First-principles data

[r2SCAN] TaAl [Cmmm]: L* = 81, colour parameter a* = 0.00, CIELAB b* = 8, chroma C* = 8